Within DFT-r2SCAN, ZrNi<sub>2</sub>Al<sub>3</sub> (P6/mmm, #191) is found to have a mean Bader charge (Zr) of 1.58 e, a mean Bader charge (Ni) of -2.93 e and a mean Bader charge (Al) of 1.43 e.